Calculated properties

[EAM (force field)] Mo3Cu (space group Pm-3n): lowest zone-center optical phonon frequency (negative if imaginary) = 141.7 cm^-1